We ran r2SCAN meta-GGA on LiMg2ReO6 [R3] and found that its total spin moment is 0.00 μB/formula unit.
We ran rVV10 on AgCu2AlO4 [I-42m] (remark: another spin order may be lower) and found that its total spin moment is 2.00 μB/formula unit.
When Cs5Ge3 [C2] is calculated with r2SCAN meta-GGA (remark: the magnetic order is undecided), the total spin moment is 0.18 μB/formula unit.
We ran r2SCAN+rVV10 on RbKEu2Bi2 [P4mm] and found that its total spin moment is 14.00 μB/formula unit.
When PbInFeF6 [P3m1] is calculated with DFT (PBEsol) (remark: another spin order may be lower), the total spin moment is 5.00 μB/formula unit.
We ran r2SCAN+rVV10 on Cd2In6Sn2AsP9 [P2] and found that its total spin moment is 0.00 μB/formula unit.
We ran r2SCAN meta-GGA on Ta7B2 [I-4m2] and found that its total spin moment is 0.00 μB/formula unit.
When manganese(III) phosphate (MnPO4) [C2/c] is calculated with r2SCAN+rVV10, the total spin moment is 4.00 μB/formula unit.
When Rb2PdS [Cmcm] is calculated with r2SCAN meta-GGA, the total spin moment is 0.00 μB/formula unit.
We ran r2SCAN meta-GGA on KRa2NpO6 [I4/m] and found that its total spin moment is 0.00 μB/formula unit.
We ran r2SCAN+rVV10 on Ba3CaTe2S3 [P6_3/m] and found that its total spin moment is 0.00 μB/formula unit.
When IrFeBi2O8 [Cmmm] is calculated with HSE06 hybrid DFT, the total spin moment is 5.39 μB/formula unit.
We ran DFT-LDA on NaLi2Ag [P4/mmm] and found that its total spin moment is 0.00 μB/formula unit.
When Ba2Zn3Ge5 [Ibam] is calculated with r2SCAN meta-GGA, the total spin moment is 0.00 μB/formula unit.
When Ca4GdBi3 [P-6c2] is calculated with r2SCAN meta-GGA, the total spin moment is 0.00 μB/formula unit.
When Sc5Ge2Te2 [Cmce] is calculated with r2SCAN+rVV10 (remark: the magnetic order is undecided), the total spin moment is 1.99 μB/formula unit.
We ran r2SCAN meta-GGA on MnInGaS4 [P3m1] and found that its total spin moment is 0.00 μB/formula unit.
We ran HSE06+D3 on orthorhombic calcium titanate [Pnma] and found that its total spin moment is 0.00 μB/formula unit.
We ran WC on chromium disilicide (CrSi2) [P4/mmm] (remark: not the ground state) and found that its total spin moment is 1.51 μB/formula unit.
We ran r2SCAN meta-GGA on CeNpSbN2 [I4mm] and found that its total spin moment is 2.73 μB/formula unit.
We ran PBEsol+SOC on MnCoGe [P6_3/mmc] and found that its total spin moment is 2.86 μB/formula unit.
When ScFe4Ni5Al2 [P4/mmm] is calculated with DFT (PBE) (remark: another spin order may be lower), the total spin moment is 10.3 μB/formula unit.
We ran r2SCAN+rVV10 on USbAs [P4/nmm] and found that its total spin moment is 0.00 μB/formula unit.
When CoS2O7 [P-1] is calculated with DFT (PBEsol) (remark: another spin order may be lower), the total spin moment is 3.0 μB/formula unit.
When Hf3Ni4Si4 [Immm] is calculated with r2SCAN meta-GGA, the total spin moment is 0.00 μB/formula unit.
When Ti3Nb2Cr3N8 [Pm] is calculated with DFT (PBEsol) (remark: another spin order may be lower), the total spin moment is 6.03 μB/formula unit.
When Fe6ZnSi [P4/mmm] is calculated with PBEsol+SOC (remark: another spin order may be lower), the total spin moment is 12.62 μB/formula unit.
When MnAl2TiO6 [R3] is calculated with LC-ωPBE (remark: not the ground state), the total spin moment is 5.0 μB/formula unit.
We ran DFT (PBE) on Rb2Pd3S4 [Fmmm] and found that its total spin moment is 0.00 μB/formula unit.
When EuSnSb2 [P3m1] is calculated with DFT (PBEsol) (remark: another spin order may be lower), the total spin moment is 6.81 μB/formula unit.
When CsPuIrO6 [C2/m] is calculated with r2SCAN meta-GGA, the total spin moment is 0.83 μB/formula unit.
We ran r2SCAN meta-GGA on Sc8Ni2Ag [C2/m] and found that its total spin moment is 0.00 μB/formula unit.